With r2SCAN, we obtain for orthorhombic Hf₇B₆CN₂ in Cmmm an absorption cross section per particle volume (C_abs/V) for a small sphere immersed in water, 400 to 700 nm of 14 μm²/μm³ and an absorption cross section per particle volume (C_abs/V) for a small sphere immersed in water, 700 to 1350 nm of 6.4 μm²/μm³. With r2SCAN, we obtain for orthorhombic Zr₂NiIr in Pmn2₁ an absorption cross section per particle volume (C_abs/V) for a small sphere immersed in water, 400 to 700 nm of 13 μm²/μm³ and an absorption cross section per particle volume (C_abs/V) for a small sphere immersed in water, 700 to 1350 nm of 4.6 μm²/μm³. With r2SCAN, we obtain for orthorhombic CaMgAl in Amm2 an absorption cross section per particle volume (C_abs/V) for a small sphere immersed in water, 400 to 700 nm of 20 μm²/μm³ and an absorption cross section per particle volume (C_abs/V) for a small sphere immersed in water, 700 to 1350 nm of 3.5 μm²/μm³. Calculations on tetragonal HfPd₁₂In₃ in P4/mmm with r2SCAN yield an absorption cross section per particle volume (C_abs/V) for a small sphere immersed in water, 400 to 700 nm of 14 μm²/μm³ and an absorption cross section per particle volume (C_abs/V) for a small sphere immersed in water, 700 to 1350 nm of 4.5 μm²/μm³. With r2SCAN, we obtain for orthorhombic La₂In in Cmcm an absorption cross section per particle volume (C_abs/V) for a small sphere immersed in water, 400 to 700 nm of 16 μm²/μm³ and an absorption cross section per particle volume (C_abs/V) for a small sphere immersed in water, 700 to 1350 nm of 4.4 μm²/μm³. Calculations on cubic Mg₂ZrIr in F4̄3m with r2SCAN yield an absorption cross section per particle volume (C_abs/V) for a small sphere immersed in water, 400 to 700 nm of 9.6 μm²/μm³ and an absorption cross section per particle volume (C_abs/V) for a small sphere immersed in water, 700 to 1350 nm of 4.5 μm²/μm³. Calculations on Sc4AlSnN2 in P-6m2 with r2SCAN yield an absorption cross section per particle volume (C_abs/V) for a small sphere immersed in water, 400 to 700 nm of 20 μm²/μm³ and an absorption cross section per particle volume (C_abs/V) for a small sphere immersed in water, 700 to 1350 nm of 5.4 μm²/μm³. Calculations on triclinic ScZr₃Nb in P1̄ with r2SCAN yield an absorption cross section per particle volume (C_abs/V) for a small sphere immersed in water, 400 to 700 nm of 13 μm²/μm³ and an absorption cross section per particle volume (C_abs/V) for a small sphere immersed in water, 700 to 1350 nm of 4.1 μm²/μm³. With r2SCAN+rVV10, we obtain for Y6SbTe2Se3 in C2/m an absorption cross section per particle volume (C_abs/V) for a small sphere immersed in water, 400 to 700 nm of 24 μm²/μm³ and an absorption cross section per particle volume (C_abs/V) for a small sphere immersed in water, 700 to 1350 nm of 13 μm²/μm³. Calculations on tetragonal ScNi₉Sb₂ in P4/mmm with r2SCAN yield an absorption cross section per particle volume (C_abs/V) for a small sphere immersed in water, 400 to 700 nm of 17 μm²/μm³ and an absorption cross section per particle volume (C_abs/V) for a small sphere immersed in water, 700 to 1350 nm of 3.4 μm²/μm³. With r2SCAN, we obtain for hexagonal Sc₆FeS₂ in P6̄2m an absorption cross section per particle volume (C_abs/V) for a small sphere immersed in water, 400 to 700 nm of 19 μm²/μm³ and an absorption cross section per particle volume (C_abs/V) for a small sphere immersed in water, 700 to 1350 nm of 6.0 μm²/μm³. Calculations on tetragonal SrLa₂Cu₂ in P4/mbm with r2SCAN yield an absorption cross section per particle volume (C_abs/V) for a small sphere immersed in water, 400 to 700 nm of 30 μm²/μm³ and an absorption cross section per particle volume (C_abs/V) for a small sphere immersed in water, 700 to 1350 nm of 5.5 μm²/μm³. Calculations on tetragonal YPd₉Ga₂ in P4/mmm with r2SCAN yield an absorption cross section per particle volume (C_abs/V) for a small sphere immersed in water, 400 to 700 nm of 14 μm²/μm³ and an absorption cross section per particle volume (C_abs/V) for a small sphere immersed in water, 700 to 1350 nm of 4.4 μm²/μm³. With r2SCAN, we obtain for ScZrZn2Ga2 in P-3m1 an absorption cross section per particle volume (C_abs/V) for a small sphere immersed in water, 400 to 700 nm of 14 μm²/μm³ and an absorption cross section per particle volume (C_abs/V) for a small sphere immersed in water, 700 to 1350 nm of 5.4 μm²/μm³. With r2SCAN, we obtain for orthorhombic CuNiRhS₄ in Imma an absorption cross section per particle volume (C_abs/V) for a small sphere immersed in water, 400 to 700 nm of 12 μm²/μm³ and an absorption cross section per particle volume (C_abs/V) for a small sphere immersed in water, 700 to 1350 nm of 5.6 μm²/μm³. With r2SCAN, we obtain for La2Zn5Sn in Cmcm an absorption cross section per particle volume (C_abs/V) for a small sphere immersed in water, 400 to 700 nm of 14 μm²/μm³ and an absorption cross section per particle volume (C_abs/V) for a small sphere immersed in water, 700 to 1350 nm of 5.1 μm²/μm³. Calculations on tetragonal Sr₂NiPd₃Ge₄ in P4̄m2 with r2SCAN yield an absorption cross section per particle volume (C_abs/V) for a small sphere immersed in water, 400 to 700 nm of 33 μm²/μm³ and an absorption cross section per particle volume (C_abs/V) for a small sphere immersed in water, 700 to 1350 nm of 4.5 μm²/μm³. Calculations on orthorhombic W₂RhPt in Cmmm with r2SCAN yield an absorption cross section per particle volume (C_abs/V) for a small sphere immersed in water, 400 to 700 nm of 8.7 μm²/μm³ and an absorption cross section per particle volume (C_abs/V) for a small sphere immersed in water, 700 to 1350 nm of 3.6 μm²/μm³. With r2SCAN, we obtain for tetragonal Zr₅Si₂Bi in I4/mcm an absorption cross section per particle volume (C_abs/V) for a small sphere immersed in water, 400 to 700 nm of 15 μm²/μm³ and an absorption cross section per particle volume (C_abs/V) for a small sphere immersed in water, 700 to 1350 nm of 6.5 μm²/μm³. Calculations on trigonal Zr₂C in P3̄m1 with r2SCAN yield an absorption cross section per particle volume (C_abs/V) for a small sphere immersed in water, 400 to 700 nm of 15 μm²/μm³ and an absorption cross section per particle volume (C_abs/V) for a small sphere immersed in water, 700 to 1350 nm of 6.6 μm²/μm³. With r2SCAN, we obtain for SrZnGa2Si in Imm2 an absorption cross section per particle volume (C_abs/V) for a small sphere immersed in water, 400 to 700 nm of 9.9 μm²/μm³ and an absorption cross section per particle volume (C_abs/V) for a small sphere immersed in water, 700 to 1350 nm of 5.4 μm²/μm³. With r2SCAN, we obtain for orthorhombic LaRhAl₂ in Cmcm an absorption cross section per particle volume (C_abs/V) for a small sphere immersed in water, 400 to 700 nm of 18 μm²/μm³ and an absorption cross section per particle volume (C_abs/V) for a small sphere immersed in water, 700 to 1350 nm of 5.9 μm²/μm³. With r2SCAN, we obtain for hexagonal ZnSc₄N₂S in P6̄m2 an absorption cross section per particle volume (C_abs/V) for a small sphere immersed in water, 400 to 700 nm of 20 μm²/μm³ and an absorption cross section per particle volume (C_abs/V) for a small sphere immersed in water, 700 to 1350 nm of 12 μm²/μm³. Calculations on tetragonal Sc₄Ag₃ in I4/mmm with r2SCAN yield an absorption cross section per particle volume (C_abs/V) for a small sphere immersed in water, 400 to 700 nm of 21 μm²/μm³ and an absorption cross section per particle volume (C_abs/V) for a small sphere immersed in water, 700 to 1350 nm of 7.0 μm²/μm³. Calculations on rhombohedral BaPdInGa in R3m with r2SCAN yield an absorption cross section per particle volume (C_abs/V) for a small sphere immersed in water, 400 to 700 nm of 27 μm²/μm³ and an absorption cross section per particle volume (C_abs/V) for a small sphere immersed in water, 700 to 1350 nm of 6.4 μm²/μm³. With r2SCAN, we obtain for cubic TiTaFeIr in F4̄3m an absorption cross section per particle volume (C_abs/V) for a small sphere immersed in water, 400 to 700 nm of 11 μm²/μm³ and an absorption cross section per particle volume (C_abs/V) for a small sphere immersed in water, 700 to 1350 nm of 3.9 μm²/μm³. Calculations on tetragonal Sr₂Au₃Al₄Si in P4̄m2 with r2SCAN yield an absorption cross section per particle volume (C_abs/V) for a small sphere immersed in water, 400 to 700 nm of 21 μm²/μm³ and an absorption cross section per particle volume (C_abs/V) for a small sphere immersed in water, 700 to 1350 nm of 5.0 μm²/μm³. With r2SCAN, we obtain for tetragonal ScNbCo₂ in P4/mmm an absorption cross section per particle volume (C_abs/V) for a small sphere immersed in water, 400 to 700 nm of 9.6 μm²/μm³ and an absorption cross section per particle volume (C_abs/V) for a small sphere immersed in water, 700 to 1350 nm of 5.0 μm²/μm³. With r2SCAN, we obtain for monoclinic KCuCoSe₃ in P2₁/m an absorption cross section per particle volume (C_abs/V) for a small sphere immersed in water, 400 to 700 nm of 19 μm²/μm³ and an absorption cross section per particle volume (C_abs/V) for a small sphere immersed in water, 700 to 1350 nm of 5.0 μm²/μm³. With r2SCAN, we obtain for rhombohedral Mg₃Pd₄ in R3̄ an absorption cross section per particle volume (C_abs/V) for a small sphere immersed in water, 400 to 700 nm of 25 μm²/μm³ and an absorption cross section per particle volume (C_abs/V) for a small sphere immersed in water, 700 to 1350 nm of 4.8 μm²/μm³. With r2SCAN, we obtain for Sc3Rh2Al in P4/mmm an absorption cross section per particle volume (C_abs/V) for a small sphere immersed in water, 400 to 700 nm of 18 μm²/μm³ and an absorption cross section per particle volume (C_abs/V) for a small sphere immersed in water, 700 to 1350 nm of 6.0 μm²/μm³. Calculations on orthorhombic Nb₃WMo₈ in Immm with r2SCAN yield an absorption cross section per particle volume (C_abs/V) for a small sphere immersed in water, 400 to 700 nm of 9.8 μm²/μm³ and an absorption cross section per particle volume (C_abs/V) for a small sphere immersed in water, 700 to 1350 nm of 3.9 μm²/μm³.